Computed values

optB86b-vdW gives tetragonal Ir1 Pt10 Rh1 in I4/mmm a unit cell volume of 364.1 Å³, a number of atoms in the cell of 24 and a volume per atom of 15.17 Å³.